DFT results

compound, space group, functional, result
ordered Hf0.5Ti0.5O2, Pc, RPBE, unit cell volume (12 atoms) 135.7 Å³
ReTi3S5Se3, P3m1, optB88-vdW, unit cell volume (12 atoms) 242.7 Å³
VHfS2Se2, C2/m, rVV10, unit cell volume (12 atoms) 262.0 Å³
Hg3Zn5S7Se, P3m1, DFT (LDA), unit cell volume 343.2 Å³; number of formula units Z 1